First-principles data

## L21 Ni$_2$TiSn
RPBE results
volume of the conventional unit cell (16 atoms): 235.7 Å³
volume per atom: 14.73 Å³

## B12 Co1 O54 S11 (space group P1)
r²SCAN+rVV10 results
unit cell volume: 819.8 Å³
number of formula units Z: 1

## hexagonal dipalladium silicide
HSE06 results
unit cell volume (9 atoms): 125.8 Å³

## Al8 Co4 Sc3 (space group Fm$\bar{3}$m)
r2SCAN results
volume of the conventional unit cell (Z = 8): 1742 Å³
volume per atom: 14.52 Å³

## Ba2 Na1 O4 Sc1 (space group P4/mmm)
SCAN+rVV10 results
volume of the conventional unit cell: 147.7 Å³
number of atoms in the cell: 8
volume per atom: 18.46 Å³

## Ta1 W2 (space group P6$_3$/mmc)
MACE-MPA-0 (machine-learned potential) results
cell volume V: 206.7 Å³
number of atoms in the cell: 12

## Al1 Ga1 Mg1 S1 Se2 Te1 (space group P1)
SCAN+rVV10 results
cell volume V: 181.6 Å³
number of atoms in the cell: 7
volume per atom: 25.95 Å³

## Cu1 Nb1 Ni1 (space group Imm2)
r2SCAN results
unit cell volume (6 atoms): 79.20 Å³

## Ge1 Hf1 O8 Ti2 (space group Cmm2)
PBEsol results
conventional cell volume (24 atoms): 255.6 Å³

## SrPd2In5 (space group Immm)
r2SCAN results
unit-cell volume: 377.9 Å³
number of atoms in the cell: 16

## Ga3 V2 (space group P$\bar{1}$)
PBEsol results
remark: doubtful: it relaxed to a cell whose proportions differ from the given one's by over 8%
unit cell volume (Z = 1): 71.28 Å³

## F7 Li2 Mn1 Rh1 (space group Ima2)
PBE+U results
cell volume (Z = 4): 585.2 Å³
volume per atom: 13.30 Å³

## half-Heusler NbCoSb
PBEsol results
unit cell volume (12 atoms): 205.3 Å³

## Sb2 Y1 Zr1 (space group R$\bar{3}$m)
r²SCAN+rVV10 results
cell volume (hexagonal axes, Z = 3): 322.0 Å³

## alpha-SnO (space group P4/nmm)
optB86b-vdW results
volume of the conventional unit cell: 70.88 Å³
number of formula units Z: 2

## TiVW (space group P4/nmm)
PET-OMAD-S (machine-learned potential) results
volume of the conventional unit cell: 89.58 Å³
number of atoms in the cell: 6

## KAgZn2F6 (space group P4/mmm)
PBEsol results
unit cell volume: 130.4 Å³
number of atoms in the cell: 10
volume per atom: 13.04 Å³

## inverse perovskite barium lithium fluoride
r2SCAN results
volume of the conventional unit cell (5 atoms): 63.13 Å³

## W3GaC2 (space group P63/mmc)
r2SCAN results
cell volume: 148.7 Å³
number of atoms in the cell: 12

## Ag2 Ba1 Ge1 S4 (space group I$\bar{4}$2m)
HSE06 results
cell volume V (16 atoms): 383.4 Å³

## Ag3 Fe1 (space group Pm$\bar{3}$m)
TM results
remark: not the ground state
unit-cell volume: 63.52 Å³
number of atoms in the cell: 4
volume per atom: 15.88 Å³

## smithsonite (zinc(II) carbonate) (space group R$\bar{3}$c)
PET-MAD-S 1.6 (machine-learned potential) results
volume of the conventional unit cell (hexagonal axes, 30 atoms): 280.1 Å³

## GaAlNP (space group P3m1)
PET-OMat-S (machine-learned potential) results
cell volume V (8 atoms): 125.0 Å³

## polar orthorhombic zirconium(IV) oxide
PBE results
volume of the unit cell (Z = 4): 139.3 Å³

## Cl6 Li1 Rb1 Sn1 (space group P312)
r2SCAN results
unit-cell volume: 269.4 Å³
number of atoms in the cell: 9

## CuGe2Bi3 (space group Imm2)
PET-MAD-S 1.6 (machine-learned potential) results
unit cell volume: 374.1 Å³
number of atoms in the cell: 12
volume per atom: 31.18 Å³

## CaSc8SiS10 (space group P1)
r2SCAN results
unit-cell volume (20 atoms): 406.2 Å³

## Ge1 Ni4 Si1 (space group P4/mmm)
LDA results
unit cell volume: 73.88 Å³
number of formula units Z: 1
volume per atom: 12.31 Å³

## Ag1 Mg1 Zr4 (space group P4/mmm)
r2SCAN results
conventional cell volume: 134.0 Å³
number of formula units Z: 1

## Ir1 Li2 (space group P6$_3$/mmc)
r2SCAN results
unit cell volume (Z = 2): 87.06 Å³

## Hf1 Ir2 (space group I4$_1$/amd)
r2SCAN results
unit-cell volume: 383.0 Å³
number of atoms in the cell: 24
volume per atom: 15.96 Å³

## NiPdF4 (space group I41/a)
r²SCAN+U results
unit cell volume: 601.0 Å³
number of formula units Z: 8
volume per atom: 12.52 Å³